Calculated properties

Q: What does HSE06 give for GdCuS2 (space group P21/c)?
A: The theoretical energy band gap is 2.19 eV.

Q: What does r2SCAN give for LaFe2C2 (space group Fddd)?
A: The plasma energy is 2.80 eV, the v_F,rms is 2.99 ×10⁵ m/s, the λ × ρ_0 is 19.8 ×10⁻¹⁶ Ω m², the minimum plasma frequency is 1.83 eV, the ħω_p (max) is 3.56 eV and the ρ × λ (best axis) is 13.3 ×10⁻¹⁶ Ω m².